DFT results

PBEsol+DMFT gives paramontroseite VO2 (Pnma) (+2% biaxial strain in the (001) plane, other dimensions held) a γ_el of 29.706 mJ/(mol K²).

DFT-r2SCAN gives Ru2HfSi (P4/mmm) a mean linear thermal expansivity at 300 K of 7.591 ppm/°C, an average Grüneisen parameter at 300 K of 2.123, a heat capacity at constant pressure (300 K) of 93.20 J/(mol K) and an entropy S at T = 298.15 K of 114.72 J/(mol K).

PBEsol+DMFT gives AlB2-type TiB2 (P6/mmm) (-1.2% biaxial strain in the (10-10) plane) a γ_el of 1.086 mJ/(mol K²). Experiment gives unstrained TiB2 (P6/mmm) a Sommerfeld coefficient of 1.401 mJ/(mol K²).

DFT-r2SCAN gives HfFe2Si2 (Pbcm) a S_vib(50 K) of 7.0 J/(mol K), a S_vib(100 K) of 31.5 J/(mol K), a S_vib(200 K) of 84.5 J/(mol K), a S_vib(298 K) of 125.5 J/(mol K), a S_vib(600 K) of 206.5 J/(mol K) and a S_vib(1000 K) of 269.0 J/(mol K).

r²SCAN+rVV10 gives a-HfO2-Nb2O5-SiO2 (molar ratio 74.3:9.3:16.4) (remark: a learned potential made the glass) a phonon contribution to the entropy at 300 K of 2.31 k_B per atom and a zero-point energy per atom of 73.8 meV atom⁻¹.

DFT-r2SCAN gives Ca3Pt2Ga4 (C2/m) a hull distance of 38 meV atom⁻¹, an energy of cohesion of 4.04 eV per atom, a D(E_F) of 0.49 per eV per atom, an unrenormalised electronic heat capacity coefficient of 10.53 mJ/(mol K²), a mass density of 6.81 g/cm^3 and a SOC-corrected formation energy of -0.809 eV per atom.

DFT-r2SCAN gives Ba3Pd2In3 (Cmcm) a hull distance of 34 meV atom⁻¹, an energy of cohesion of 3.31 eV per atom, a D(E_F) of 0.68 per eV per atom, an unrenormalised electronic heat capacity coefficient of 12.80 mJ/(mol K²) and a mass density of 6.42 g/cm^3.

PBEsol+DMFT gives WRuIr2 (Ama2) a γ_el of 3.940 mJ/(mol K²).

DFT-r2SCAN predicts that La2AuN (Cmcm) has a hull distance of 73 meV atom⁻¹, an energy of cohesion of 5.16 eV per atom, a D(E_F) of 0.66 per eV per atom, an unrenormalised electronic heat capacity coefficient of 6.20 mJ/(mol K²), a mass density of 9.05 g/cm^3 and a SOC-corrected formation energy of -1.147 eV per atom.

DFT-r2SCAN predicts that TiCoP (P21/m) has a hull distance of 25 meV atom⁻¹, an energy of cohesion of 5.37 eV per atom, a D(E_F) of 0.37 per eV per atom, an unrenormalised electronic heat capacity coefficient of 2.61 mJ/(mol K²) and a mass density of 6.35 g/cm^3.

PBEsol+DMFT predicts that Mo2Al3 (I4/mmm) has a γ_el of 6.330 mJ/(mol K²).

PBEsol+DMFT predicts that WTi2IrO8 (Cmm2) (at 15 GPa) has a γ_el of 7.15 mJ/(mol K²).

DFT-r2SCAN predicts that Hf4Zr4In3 (Immm) has a hull distance of 47 meV atom⁻¹, an energy of cohesion of 5.25 eV per atom, a D(E_F) of 0.63 per eV per atom, an unrenormalised electronic heat capacity coefficient of 16.4 mJ/(mol K²), a mass density of 9.60 g/cm^3 and a SOC-corrected formation energy of -0.216 eV per atom.

DFT-r2SCAN gives Al7C3N3 (P6_3mc) a constant-volume heat capacity at 50 K of 6 J/(mol K), a constant-volume heat capacity at 100 K of 47 J/(mol K), a constant-volume heat capacity at 200 K of 143 J/(mol K), a constant-volume heat capacity at 298 K of 208 J/(mol K), a constant-volume heat capacity at 600 K of 285 J/(mol K) and a constant-volume heat capacity at 1000 K of 309 J/(mol K).

r²SCAN, quasi-harmonic to first order, at constant pressure, with the electrons' part, if any predicts that RaInO3 (Pm-3m) has a r2SCAN isobaric heat capacity at 300 K of 115.5 J/(mol K).

r²SCAN+rVV10 predicts that Rb4CdBr6 (R-3c) has a S_vib(50 K) of 122 J/(mol K), a S_vib(100 K) of 271 J/(mol K), a S_vib(200 K) of 448 J/(mol K), a S_vib(298 K) of 554 J/(mol K), a S_vib(600 K) of 745 J/(mol K) and a S_vib(1000 K) of 884 J/(mol K).

PBEsol+DMFT gives Fe2S3 (R-3c) a γ_el of 4.950 mJ/(mol K²).

r²SCAN+rVV10 predicts that La4PNSe2 (P2/m) has a hull distance of 67 meV atom⁻¹, an energy of cohesion of 5.80 eV per atom, a D(E_F) of 0.37 per eV per atom, an unrenormalised electronic heat capacity coefficient of 6.96 mJ/(mol K²) and a mass density of 6.19 g/cm^3.

DFT-r2SCAN predicts that Ca3Pt9GeB2 (P-3m1) has a hull distance of 78 meV atom⁻¹, an energy of cohesion of 5.66 eV per atom, a D(E_F) of 0.26 per eV per atom, an unrenormalised electronic heat capacity coefficient of 9.3 mJ/(mol K²), a mass density of 12.78 g/cm^3 and a SOC-corrected formation energy of -0.703 eV per atom.

PBEsol+DMFT predicts that V3Si2C2N3 (R3m) has a γ_el of 27.84 mJ/(mol K²).

DFT-r2SCAN predicts that Ni2GaAl (Fm-3m) has a min. optical phonon freq. at Γ (imag. as negative) of 165.8 cm^-1, a mean linear thermal expansivity at 300 K of 12.95 ppm/°C, an average Grüneisen parameter at 300 K of 2.111, a heat capacity at constant pressure (300 K) of 94.96 J/(mol K) and an entropy S at T = 298.15 K of 117.24 J/(mol K).

PBEsol+DMFT gives HfRhZn2 (Cmm2) a γ_el of 5.940 mJ/(mol K²).

r²SCAN+U gives Ni2GaGeO6 (R3) a hull distance of 77 meV atom⁻¹, a D(E_F) of 0.017 per eV per atom, an unrenormalised electronic heat capacity coefficient of 0.4 mJ/(mol K²) and a mass density of 6.23 g/cm^3.

first-order quasi-harmonic phonons in HSE06 (with r²SCAN's k-mesh correction) gives CdZn4Se4S (Imm2) an average linear thermal expansion coefficient at 300 K (HSE06) of 7.3 ppm/°C, a mean linear thermal expansion coefficient from 300 to 1000 K calculated with HSE06 of 7.8 ppm/°C, a HSE06 Grüneisen parameter γ at 300 K of 0.80, a (∂P/∂T)_V at 300 K (HSE06) of 1.32 MPa/K, a HSE06 bulk modulus (Reuss average) at 300 K of 59.8 GPa and a constant-pressure heat capacity C_p at 300 K (HSE06) of 237 J/(mol K).

DFT-r2SCAN predicts that Ca2SnGe (Amm2) has a hull distance of 22 meV atom⁻¹, an energy of cohesion of 3.56 eV per atom, a D(E_F) of 0.38 per eV per atom, an unrenormalised electronic heat capacity coefficient of 3.56 mJ/(mol K²), a mass density of 4.10 g/cm^3 and a SOC-corrected formation energy of -0.732 eV per atom.

DFT-r2SCAN gives La4Ge3Si (Pmm2) a hull distance of 23 meV atom⁻¹, an energy of cohesion of 4.90 eV per atom, a D(E_F) of 0.52 per eV per atom, an unrenormalised electronic heat capacity coefficient of 9.84 mJ/(mol K²) and a mass density of 6.22 g/cm^3.

r²SCAN+rVV10 gives AuCN (P6mm) a constant-volume heat capacity at 50 K of 19.8 J/(mol K), a constant-volume heat capacity at 100 K of 32.1 J/(mol K), a constant-volume heat capacity at 200 K of 48.0 J/(mol K), a constant-volume heat capacity at 298 K of 55.8 J/(mol K), a constant-volume heat capacity at 600 K of 64.5 J/(mol K) and a constant-volume heat capacity at 1000 K of 69.0 J/(mol K).

DFT-r2SCAN gives ZrRhSi (Pnma) a hull distance of 0.0 meV atom⁻¹, an energy of cohesion of 6.43 eV per atom, a D(E_F) of 0.61 per eV per atom, an unrenormalised electronic heat capacity coefficient of 4.29 mJ/(mol K²) and a mass density of 7.69 g/cm^3.

DFT-r2SCAN gives Mg6Pd5In (Immm) a hull distance of 15 meV atom⁻¹, an energy of cohesion of 3.38 eV per atom, a D(E_F) of 0.33 per eV per atom, an unrenormalised electronic heat capacity coefficient of 9.2 mJ/(mol K²) and a mass density of 6.60 g/cm^3.

DFT-r2SCAN gives triclinic WO3 a S_vib(50 K) of 5.2 J/(mol K), a S_vib(100 K) of 18.8 J/(mol K), a S_vib(200 K) of 49.6 J/(mol K), a S_vib(298 K) of 75.6 J/(mol K), a S_vib(600 K) of 133.2 J/(mol K) and a S_vib(1000 K) of 180.8 J/(mol K). In the lab, it shows a standard entropy of 76 J/(mol K) (triclinic).

PBEsol+DMFT predicts that VB (Pnma) has a γ_el of 1.544 mJ/(mol K²).

DFT-r2SCAN predicts that BiMg2ZrO6 (R3) has a S_vib(50 K) of 10 J/(mol K), a S_vib(100 K) of 40 J/(mol K), a S_vib(200 K) of 118 J/(mol K), a S_vib(298 K) of 189 J/(mol K), a S_vib(600 K) of 343 J/(mol K) and a S_vib(1000 K) of 465 J/(mol K).